DFT results

Cu6NbO8 [F222] by r²SCAN+U => spin polarisation of the current -66 %